Calculations on BCRe₄Si₂Y₂ in C2/m with DFT-PBEsol yield a unit cell volume (Z = 2) of 313.0 Å³ and a volume per atom of 15.65 Å³.